Calculated properties

Li₂CuO₂F (C2/m, no. 12); r²SCAN; energy above the convex hull 33 meV atom⁻¹; E_coh per atom 4.15 eV/atom; density 3.96 g/cm3
Ba₂CmO₄ (Pbam, no. 55); r²SCAN; energy above the convex hull 20 meV atom⁻¹; E_coh per atom 5.70 eV/atom; density 7.58 g/cm3; net magnetisation 0.00 μB per formula unit; ΔHf (incl. SOC) -2.984 eV/atom
BaU2B2O10 (C2/m); r²SCAN; energy above the convex hull 0.0 meV atom⁻¹; E_coh per atom 6.70 eV/atom; density 5.37 g/cm3; ΔHf (incl. SOC) -3.140 eV/atom
Li₃NpO₄ (I4/mmm, no. 139); r²SCAN; energy above the convex hull 9 meV atom⁻¹; E_coh per atom 5.27 eV/atom; density 6.43 g/cm3; ΔHf (incl. SOC) -2.728 eV/atom
Tl2Cu3RuF12 (C2/m); r²SCAN+U; energy above the convex hull 20 meV atom⁻¹; density 5.41 g/cm3; ΔHf (incl. SOC) -1.938 eV/atom
CsK₃Zn₄Cl₁₂ (R32, no. 155); r²SCAN+rVV10; energy above the convex hull 125 meV atom⁻¹; E_coh per atom 3.00 eV/atom; density 2.23 g/cm3
Sr₄SbS₂ (Cmcm, no. 63); r²SCAN+rVV10; energy above the convex hull 68 meV atom⁻¹; E_coh per atom 4.21 eV/atom; density 3.93 g/cm3; ΔHf (incl. SOC) -1.821 eV/atom
Na₃PrAc₂Te₆ (C2/m, no. 12); r²SCAN+rVV10 (remark: 4f levels left out); energy above the convex hull 4 meV atom⁻¹; density 5.60 g/cm3; ΔHf (incl. SOC) -1.603 eV/atom
TlCdNpCl₆ (P3̄1c, no. 163); r²SCAN+rVV10; energy above the convex hull 88 meV atom⁻¹; E_coh per atom 3.63 eV/atom; density 4.53 g/cm3; ΔHf (incl. SOC) -1.756 eV/atom
FrNi₂Se₃ (R3̄m, no. 166); r²SCAN+rVV10; energy above the convex hull 2 meV atom⁻¹; density 6.26 g/cm3; ΔHf (incl. SOC) -0.647 eV/atom
Cs₃TbF₆ (Fm3̄m, no. 225); r²SCAN (remark: 4f levels left out); energy above the convex hull 38 meV atom⁻¹; density 4.52 g/cm3
Sr₂Cu(SeO₃)₂Cl₂ (P2₁/c, no. 14); r²SCAN; energy above the convex hull 4 meV atom⁻¹; E_coh per atom 4.25 eV/atom; density 4.42 g/cm3
Gd₃Bi₅O₁₂ (I4̄3m, no. 217); r²SCAN; energy above the convex hull 0.0 meV atom⁻¹; E_coh per atom 5.12 eV/atom; density 8.35 g/cm3; ΔHf (incl. SOC) -2.139 eV/atom
NaTl₃Pa₂Te₆ (C2/m, no. 12); r²SCAN+rVV10; energy above the convex hull 38 meV atom⁻¹; E_coh per atom 3.88 eV/atom; density 7.30 g/cm3; ΔHf (incl. SOC) -0.767 eV/atom
Cs6Br2ClF3 (C2/m); r²SCAN+rVV10; energy above the convex hull 56 meV atom⁻¹; E_coh per atom 3.45 eV/atom; density 4.24 g/cm3
Y2TeS2 (Immm); r²SCAN+rVV10; energy above the convex hull 15 meV atom⁻¹; E_coh per atom 5.63 eV/atom; density 4.11 g/cm3; ΔHf (incl. SOC) -2.162 eV/atom